Calculated properties

compound  symmetry  functional  result
C₆H₄S₄  P1̄  r2SCAN+rVV10  conventional cell volume (56 atoms) 780.4 Å³
GaInPb₂  P2/c  r2SCAN meta-GGA  conventional cell volume 435.0 Å³; number of formula units Z 4
potassium isocyanate (KOCN)  Ima2  r2SCAN+rVV10  conventional cell volume 246.7 Å³; number of formula units Z 4
CdO₃Zn₂  R3  DFT (PBEsol)  conventional cell volume (hexagonal axes) 470.8 Å³; number of atoms in the cell 36; volume per atom 13.08 Å³
cubic antiperovskite Ca₃OSn  -  r2SCAN meta-GGA  conventional cell volume 111.8 Å³; number of atoms in the cell 5
O₄ReSr  I4₁/a  r2SCAN meta-GGA  conventional cell volume (24 atoms) 355.4 Å³
strontium nitride hydride (Sr₂NH)  R3̄m  DFT (PBEsol)  conventional cell volume (hexagonal axes, Z = 3) 230.1 Å³
O₆Sr₂TiZr  P4/mmm  DFT (PBEsol)  conventional cell volume 129.7 Å³; number of formula units Z 1; volume per atom 12.97 Å³
IrPTh  P6₃/mmc  r2SCAN meta-GGA  conventional cell volume 119.8 Å³; number of atoms in the cell 6
Ga₅NiU  P4/mmm  r2SCAN meta-GGA  conventional cell volume 120.9 Å³; number of atoms in the cell 7
Ga4PAs3  P-43m  DFT (PBEsol)  conventional cell volume (8 atoms) 176.1 Å³
Sr3TeO4I2  Amm2  r2SCANh  conventional cell volume (Z = 2) 463.4 Å³
matlockite (lead fluorochloride)  -  r2SCAN meta-GGA  conventional cell volume (Z = 2) 122.9 Å³
Cu₂KSe₂  I4/mmm  PET-OMAD-S (machine-learned potential)  conventional cell volume (10 atoms) 206.4 Å³
Ba₂LiO₄Sc  P4/mmm  r2SCAN meta-GGA  conventional cell volume 135.9 Å³; number of formula units Z 1
Sr2HfPbO6  P4/mmm  DFT (PBE)  conventional cell volume (10 atoms) 149.8 Å³; volume per atom 14.98 Å³
HfO₄V  I4̄m2  PET-OMat-S (machine-learned potential)  conventional cell volume (12 atoms) 153.8 Å³
Al₄Sc₃Si₄Y  Cm  r2SCAN-L  conventional cell volume 423.7 Å³; number of atoms in the cell 24
CaGaIn₅  P4/mmm  AM05  conventional cell volume (Z = 1) 176.3 Å³
CeO₆Th₂  Immm  r2SCAN+rVV10  conventional cell volume (Z = 2) 254.3 Å³; volume per atom 14.13 Å³
half-Heusler BiNiY  F4̄3m  DFT (PBEsol)  conventional cell volume 261.5 Å³; number of formula units Z 4
Ag₂CaCuF₈  I4̄  r2SCAN meta-GGA  conventional cell volume 302.4 Å³; number of formula units Z 2; volume per atom 12.60 Å³
gallium(III) phosphide (GaP)  R3̄m  PET-OMat-S (machine-learned potential)  conventional cell volume (hexagonal axes) 252.9 Å³; number of formula units Z 6
As₄Ca₂HfZr  P2/m  vdW-DF2  conventional cell volume 196.4 Å³; number of formula units Z 1
AgRhTi₄  P4/mmm  r2SCAN meta-GGA  conventional cell volume (Z = 1) 97.43 Å³
CuGe₃NiO₈  Cm  r2SCAN meta-GGA  conventional cell volume (Z = 2) 266.4 Å³
AgCuLa₂Lu₄  I4mm  r2SCAN meta-GGA  conventional cell volume 441.2 Å³; number of formula units Z 2; volume per atom 27.58 Å³
Pd5Tl3  C2/c  r2SCAN meta-GGA  conventional cell volume (Z = 4) 589.1 Å³
MgRb₂SiTe₄  I4̄2m  r2SCAN meta-GGA  conventional cell volume 568.5 Å³; number of formula units Z 2; volume per atom 35.53 Å³
CdNiO2  R-3m  CHGNet 0.3.0 (machine-learned potential)  conventional cell volume (hexagonal axes) 137.9 Å³; number of formula units Z 3
TiRuO4  Pmn21  r2SCAN+U  conventional cell volume (Z = 2) 126.5 Å³; volume per atom 10.54 Å³
rock-salt indium(III) nitride  Fm3̄m  optB88-vdW  conventional cell volume (Z = 4) 103.5 Å³